Computed values

Ba3YIr2O9 (P-3m1) by r2SCAN → average Ba Bader charge 1.59 e, average Y Bader charge 2.18 e, average Ir Bader charge 1.90 e, average O Bader charge -1.19 e